Computed values

## Mg2ZnSe2S (space group Cmc2_1), temp. 300 K
r2SCAN meta-GGA results
frequency below which heat is carried in 100 nm grains (50%): 60 cm-1
frequency below which heat is carried in 100 nm grains (90%): 121 cm-1

## Ba2P2S6 (space group P2_1/c), substitutional arsenic on the sulfur site (As_S), on the 4e position, fractional coordinates 0.31, 0.53, 0.25
HSE06 hybrid DFT results
transition level above valence band (+3/+2): 0.26 eV
transition level below conduction band (+3/+2): 4.04 eV
transition level above valence band (+2/+1): 0.35 eV
transition level below conduction band (+2/+1): 3.94 eV
transition level above valence band (+1/0): 1.14 eV
transition level below conduction band (+1/0): 3.15 eV

## α-Co2P2O7 (space group P21/c), at 300 K
r2SCAN+U results
lattice thermal conductivity: 3.5 W/(m K)
isotopically pure lattice thermal conductivity: 3.5 W/(m K)
lattice thermal conductivity in 100 nm grains: 2.7 W/(m K)
lattice thermal diffusivity: 1.4 mm²/s
isochoric heat capacity: 2.47 MJ/(m³ K)
heat capacity weighted anharmonic linewidth percent of frequency: 2.2

## α-MnCl2·4H2O
r2SCAN+U+rVV10 results
electron effective mass: 0.43 m_e

## C4H10N12O8 (space group C2/c)
HSE06 hybrid DFT results
calculated band gap: 4.30 eV

## Ti2VC3 (space group Immm)
r2SCAN meta-GGA results
shear modulus: 210 GPa
Young's modulus: 505 GPa
Poisson ratio: 0.20
density: 5.22 g/cm³
hydrostatic bulk modulus: 282 GPa
universal anisotropy index: 0.01

## Sc12MoC7 (space group R-3)
r2SCAN meta-GGA results
unscreened plasma energy of free electrons: 1.70 eV
least unscreened plasma energy over polarisations: 1.64 eV
lowest plasmon: 13.41 eV
sunlight absorbed by an opaque piece: 55 %
daylight through a 10 nm film: 38 %
width of hyperbolic range: 0.00 eV

## MnAlPb (space group I4mm)
BEEF-vdW results
remark: doubtful: it relaxed to a cell whose proportions differ from the given one's by over 8%
formation energy: 0.25 eV/atom